Simulation summary

hexagonal CsPbSb (P6₃mc) / vdW-DF-C09 / cell volume V 251.4 Å³ / number of atoms in the cell 6
tetragonal TiSiO₄ (I4₁md) / rigid-ion Morse (force field) / cell volume V (Z = 4) 226.2 Å³
IrPt8 (I4/mmm) / SevenNet-0 (machine-learned potential) / cell volume V 281.3 Å³ / number of formula units Z 2
rhombohedral InGaSe₃ (R3m) / rev-vdW-DF2 / cell volume V (hexagonal axes) 353.1 Å³ / number of formula units Z 3
Fe2Sb3O7 (Cmc21) / PBE+U / cell volume V 682.1 Å³ / number of atoms in the cell 48 / volume per atom 14.21 Å³
triclinic Ca₄Zr₃TiO₁₂ (P1̄) / HSE06 hybrid DFT / cell volume V 248.2 Å³ / number of formula units Z 1 / volume per atom 12.41 Å³
Sc3NiGa2Al3 (P-62m) / PET-OMat-S (machine-learned potential) / cell volume V 155.6 Å³ / number of formula units Z 1 / volume per atom 17.29 Å³
cubic NiF₃ (Pm3̄m) / optB88-vdW / cell volume V (Z = 1) 51.63 Å³ / volume per atom 12.91 Å³